* K2V3O8 in P4bm: r2SCAN+U isochoric specific heat at 298 K 0.680 J/(g K)
* In3BSb4 in I-42m: MACE-MPA-0 (machine-learned potential) lowest optical phonon at the zone centre (negative if imaginary) 51.38 cm⁻¹
* monoclinic Y3Bi5O4 in C2, monoclinic: r2SCAN calculated band gap 0.00 eV
* orthorhombic yttrium scandate (YScO3) in Ibca, orthorhombic, magnesium substitutional on yttrium (Mg(Y)), Wyckoff site 8e at 0, 0.25, 0.04, growth conditions giving the lowest defect formation energy: r2SCAN with HSE06 band edges (remark: further charges may be stable) formation energy with Fermi level at valence band top (charge +1) 1.16 eV, formation energy with Fermi level at valence band top (charge 0) 1.78 eV, formation energy with Fermi level at valence band top (charge -1) 3.02 eV
* CuNi4O5 in C2/m: r2SCAN+U density 6.81 g/cm³
* cadmium telluride (CdTe), at the r2SCAN+rVV10 geometry: B3LYP calculated least direct gap 1.75 eV; vs lab value: band gap 1.45 eV (298 K)
* orthorhombic PuCu6Al6 in Immm, orthorhombic: r2SCAN electrons per atom (filled shells, Pu 6d) 3.3, band centre from the Fermi level (filled shells, Pu 6d) -2.94 eV, electrons per atom (filled shells, Pu 5f) 5.3, band centre from the Fermi level (filled shells, Pu 5f) -1.01 eV, electrons per atom (filled shells, Cu 3d) 9.7, band centre from the Fermi level (filled shells, Cu 3d) -3.63 eV
* trigonal YSc2N3 in P-3m1, trigonal: HSE06 complexity factor of the holes in HSE06 1.2, hole mass in HSE06, in the lightest direction 0.44 mₑ, hole mass in HSE06, in the heaviest direction 0.52 mₑ, least vertical distance from the holes' band to the next, near its edge, in HSE06 0.01 eV, assured complexity factor of the holes in HSE06 1.2, assured density-of-states mass of the holes in HSE06 0.54 mₑ
* tetragonal Ti2ZnSb3 in P-4m2, tetragonal: PBEsol lowest optical phonon at the zone centre (negative if imaginary) 84.89 cm⁻¹, resistivity from phonons at 300 K (in the basal plane) 29.73 μΩ cm, resistivity from phonons at 300 K (along c) 91.87 μΩ cm, electron-phonon coupling constant λ 0.371, electrons' mean free path at 300 K 4.692 nm
* tetragonal HfTi5Mn4 in P4/mmm, tetragonal: r2SCAN density 7.09 g/cm³
* monoclinic Cd2HgSeTe2 in Cm, monoclinic: HSE06 lattice constant a 15.06 Å, lattice constant b 4.550 Å, lattice constant c 6.415 Å, density 6.340 g/cm³, mean distance to the nearest neighbour 2.727 Å, β of the conventional cell 115.2 °
* monoclinic Hf5Nb3In4 in Cm, monoclinic: r2SCAN mean distance from Nb to its 10 nearest neighbours 3.041 Å, mean distance from Hf to its 10 nearest neighbours 3.059 Å
* triclinic lithium vanadyl phosphate (LiVO(PO4)) in P-1, triclinic: r2SCAN+U nearest neighbours (P–O) 1.52 Å, nearest neighbours (V–O) 1.65 Å, nearest neighbours (Li–O) 1.98 Å
* trigonal CrCmPoO6 in P-31c, trigonal: r2SCAN electrons per atom (filled shells, Po 6p) 1.4, band centre from the valence band top (filled shells, Po 6p) -5.92 eV, electrons per atom (filled shells, O 2p) 4.9, band centre from the valence band top (filled shells, O 2p) -3.47 eV
* vertical Bi2Te2Se/MoS2 heterostructure of monolayers: r2SCAN+rVV10 with HSE06 band edges (remark: this method failed a lab check: barrier for holes) hole barrier from the lower sheet into the upper -0.546 eV
* LaSc2Cu in P4/mmm: r2SCAN states at the Fermi level per eV per atom of its element (La 5d) 1.47, states at the Fermi level per eV per atom of its element (La 4f) 0.17, states at the Fermi level per eV per atom of its element (Sc 3d) 1.10, states at the Fermi level per eV per atom of its element (Cu 3d) 0.16
* orthorhombic ZnInON in Pmc2_1, orthorhombic: r2SCAN energy above hull 58 meV/atom, cohesive energy 3.68 eV/atom, density 6.31 g/cm³
* orthorhombic Mo3O7F2 in Amm2, orthorhombic, wavelength: 555, thickness: 200: PBEsol, for the best-conducting or the mean polarisation energy of the lowest plasmon for the best-conducting or the mean polarisation 1.84 eV
* Sr2RhGa2 in C2/m: r2SCAN resistivity times mean free path along worst axis 66.2 ×10⁻¹⁶ Ω m²
* amorphous AlN, C on N's site, mean over sites, Fermi level at the valence band's top, against graphite and N2 molecules: r2SCAN (remark: the same calculation in HSE06 failed its lab check in oxides; a learned potential made the glass) formation energy (charge +2) 3.65 eV, formation energy (charge +1) 3.79 eV, formation energy (charge 0) 4.45 eV, formation energy (charge -1) 5.38 eV
* rhombohedral Li4Pt3Si in R32, rhombohedral: r2SCAN permittivity at 633 nm (ε1) 0.44, permittivity at 633 nm (ε2) 16
* rhombohedral MgCd2Hg2Te5 in R3m, rhombohedral: PET-OMat-S (machine-learned potential) volume 36.2 Å³/atom
* monoclinic C4H13Na5O16P2 in C2/c, monoclinic: r2SCAN+rVV10 mean electron effective mass 3.60 m_e
* tetragonal La2Hf2O5S2 in I4/mmm, tetragonal, electrons in the conduction band: r2SCAN with spin–orbit coupling highest power factor over relaxation time (300 K) 4.8 ×10¹⁰ W/(m K² s), highest power factor over relaxation time (600 K) 9.2 ×10¹⁰ W/(m K² s), highest power factor over relaxation time (900 K) 13 ×10¹⁰ W/(m K² s)
* cubic Na2AgSn in F-43m, cubic: LDA formation energy -0.16 eV/atom
* triclinic MgCrSF5 in P-1, triclinic: r2SCAN+U (remark: without LO-TO splitting) highest zone-center phonon frequency 713 cm-1
* tetragonal Ti2Sn in I4/mmm, tetragonal, shear strain of +3.6% between the [001] and [100] directions: r2SCAN (remark: without LO-TO splitting) highest zone-center phonon frequency 273 cm-1
* monoclinic C12H10Cu2N4O8 in P2_1/c, monoclinic: r2SCAN+rVV10 shear modulus 9.3 GPa, Young's modulus 23.7 GPa, Poisson ratio 0.28, density 2.23 g/cm³, hydrostatic bulk modulus 16.2 GPa, universal anisotropy index 0.87
* hexagonal Au2HfAl in P6_3/mmc, hexagonal: r2SCAN quadrupole coupling size (Al) 6.63 MHz, highest NQR line (Al) 1.99 MHz
* hexagonal HfVSi in P-62m, hexagonal: PBEsol+DMFT largest lasting moment of a d shell in the paramagnet 0.798 μB, largest instantaneous moment of a d shell 2.034 μB, mass enhancement of the quasiparticles 1.660
* tetragonal La2Ni3AuAs4 in P-4m2, tetragonal, neutral hydrogen in an interstitial position (H(i)), relative to the pure elements, supercell of 30 atoms: r2SCAN formation energy 0.28 eV
* tetragonal Ti6NbZn in P4/mmm, tetragonal: r2SCAN interband ε2 (3 eV) 16, interband ε2 (5 eV) 6.7